DFT results

In3Al2P3Sb2 [Imm2, no. 44]; mBEEF; E_onset (α = 10 μm⁻¹): 2.319 eV; reflectance at 589 nm: 33.15 %; n(589 nm): 3.685; k (589 nm): 0.317; n(193 nm): 1.222; k (193 nm): 2.316